Computed values

Nb-Zn-In compound Nb2ZnIn (I4/mmm)
functional: r2SCAN
4d-projected local density of states at the Fermi level per eV per niobium atom: 0.59
3d-projected local density of states at the Fermi level per eV per zinc atom: 0.012
5s-projected local density of states at the Fermi level per eV per indium atom: 0.022
5p-projected local density of states at the Fermi level per eV per indium atom: 0.091

Ni-Ir-Zn compound Ni14IrZn (Amm2)
functional: r2SCAN
3d-projected local density of states at the Fermi level per eV per nickel atom: 1.12
5d-projected local density of states at the Fermi level per eV per iridium atom: 0.87
3d-projected local density of states at the Fermi level per eV per zinc atom: 0.023

Co-Ni-Ga compound Co2NiGa3 (P-3m1)
functional: r2SCAN
3d-projected local density of states at the Fermi level per eV per cobalt atom: 0.37
3d-projected local density of states at the Fermi level per eV per nickel atom: 0.27
4s-projected local density of states at the Fermi level per eV per gallium atom: 0.021
4p-projected local density of states at the Fermi level per eV per gallium atom: 0.13

Y6As5Te (C2/m)
functional: r²SCAN+rVV10
4d-projected local density of states at the Fermi level per eV per yttrium atom: 0.28
4s-projected local density of states at the Fermi level per eV per arsenic atom: 0.001
4p-projected local density of states at the Fermi level per eV per arsenic atom: 0.052
5s-projected local density of states at the Fermi level per eV per tellurium atom: 0.001
5p-projected local density of states at the Fermi level per eV per tellurium atom: 0.046

gold silicide (Au13Si2) (P-1)
functional: r2SCAN
5d-projected local density of states at the Fermi level per eV per gold atom: 0.11
3p-projected local density of states at the Fermi level per eV per silicon atom: 0.54

Ca-Y-Ni compound CaY3Ni14 (R3m)
functional: r2SCAN
3d-projected local density of states at the Fermi level per eV per calcium atom: 0.17
4d-projected local density of states at the Fermi level per eV per yttrium atom: 0.34
3d-projected local density of states at the Fermi level per eV per nickel atom: 0.75

strontium palladium gallium phosphide (Sr2Pd6GaP) (R-3m)
functional: r2SCAN
4d-projected local density of states at the Fermi level per eV per strontium atom: 0.043
4d-projected local density of states at the Fermi level per eV per palladium atom: 0.064
4s-projected local density of states at the Fermi level per eV per gallium atom: 0.001
4p-projected local density of states at the Fermi level per eV per gallium atom: 0.033
3p-projected local density of states at the Fermi level per eV per phosphorus atom: 0.097

barium rhodium platinum germanide (Ba2RhPtGe) (P4/nmm)
functional: r2SCAN
5d-projected local density of states at the Fermi level per eV per barium atom: 0.42
4d-projected local density of states at the Fermi level per eV per rhodium atom: 0.35
5d-projected local density of states at the Fermi level per eV per platinum atom: 0.043
4s-projected local density of states at the Fermi level per eV per germanium atom: 0.010
4p-projected local density of states at the Fermi level per eV per germanium atom: 0.25

Sr6Sn5N2 (Pmmn)
functional: r2SCAN
4d-projected local density of states at the Fermi level per eV per strontium atom: 0.11
5s-projected local density of states at the Fermi level per eV per tin atom: 0.003
5p-projected local density of states at the Fermi level per eV per tin atom: 0.16
2p-projected local density of states at the Fermi level per eV per nitrogen atom: 0.059

yttrium nickel germanide (Y3Ni11Ge4) (P6_3/mmc)
functional: r2SCAN
4d-projected local density of states at the Fermi level per eV per yttrium atom: 0.59
3d-projected local density of states at the Fermi level per eV per nickel atom: 0.87
4s-projected local density of states at the Fermi level per eV per germanium atom: 0.047
4p-projected local density of states at the Fermi level per eV per germanium atom: 0.47

barium copper oxide (Ba3Cu2O6) (I4/mmm)
functional: r2SCAN
5d-projected local density of states at the Fermi level per eV per barium atom: 0.018
3d-projected local density of states at the Fermi level per eV per copper atom: 0.31
2p-projected local density of states at the Fermi level per eV per oxygen atom: 0.18

lanthanum iridium germanide (LaIrGe2) (Cmcm)
functional: r2SCAN
5d-projected local density of states at the Fermi level per eV per lanthanum atom: 0.53
4f-projected local density of states at the Fermi level per eV per lanthanum atom: 0.082
5d-projected local density of states at the Fermi level per eV per iridium atom: 0.42
4s-projected local density of states at the Fermi level per eV per germanium atom: 0.042
4p-projected local density of states at the Fermi level per eV per germanium atom: 0.29

Mn-Pd-Cu-In compound Mn2Pd3CuIn2 (R3m)
functional: r2SCAN
3d-projected local density of states at the Fermi level per eV per manganese atom: 0.28
4d-projected local density of states at the Fermi level per eV per palladium atom: 0.18
3d-projected local density of states at the Fermi level per eV per copper atom: 0.072
5s-projected local density of states at the Fermi level per eV per indium atom: 0.067
5p-projected local density of states at the Fermi level per eV per indium atom: 0.43

ScCu4Zn2 (I4/mmm)
functional: r2SCAN
3d-projected local density of states at the Fermi level per eV per scandium atom: 1.26
3d-projected local density of states at the Fermi level per eV per copper atom: 0.097
3d-projected local density of states at the Fermi level per eV per zinc atom: 0.010

Ba-Ag-In-Sn compound Ba2AgIn4Sn3 (P-4m2)
functional: r2SCAN
5d-projected local density of states at the Fermi level per eV per barium atom: 0.40
4d-projected local density of states at the Fermi level per eV per silver atom: 0.043
5s-projected local density of states at the Fermi level per eV per indium atom: 0.13
5p-projected local density of states at the Fermi level per eV per indium atom: 0.30
5s-projected local density of states at the Fermi level per eV per tin atom: 0.075
5p-projected local density of states at the Fermi level per eV per tin atom: 0.23

MnAu8Ga2 (C2/m)
functional: r2SCAN
3d-projected local density of states at the Fermi level per eV per manganese atom: 0.20
5d-projected local density of states at the Fermi level per eV per gold atom: 0.076
4s-projected local density of states at the Fermi level per eV per gallium atom: 0.097
4p-projected local density of states at the Fermi level per eV per gallium atom: 0.34